According to AM05+SOC, W2VN3 [P-6m2] (on the lattice of Nb2VN3) has a density of electronic states g(E) within roughly 0.2 eV on either side of the Fermi level of 0.517 states/eV per atom. According to GGA-PBE, GaInNAs [R3m] has a density of electronic states g(E) within roughly 0.2 eV on either side of the Fermi level of 0.107 states/eV per atom. According to LDA, fluorite-type LuH2 [Fm-3m] (+2.25% biaxial strain in the (001) plane) has a density of electronic states g(E) within roughly 0.2 eV on either side of the Fermi level of 0.197 states/eV per atom, an average vF of 7.004 10⁵ m/s, a directionally averaged bare plasma frequency of 5.076 eV, an in-plane Drude plasma frequency of 5.107 eV, an intraband plasma energy for polarisation parallel to the c axis of 5.013 eV and a product of resistivity and electron mean free path, averaged over directions of 13.73 10⁻¹⁶ Ω m². According to GGA-PBEsol, Al3Cu [Pm-3m] has a density of electronic states g(E) within roughly 0.2 eV on either side of the Fermi level of 0.350 states/eV per atom, an average vF of 12.80 10⁵ m/s, an arithmetic mean of the Voigt and Reuss shear moduli of 39.45 GPa, a VRH-averaged elastic modulus E of 104.6 GPa, an elastic stiffness constant C11 of 177.5 GPa and an elastic stiffness constant C12 of 61.41 GPa.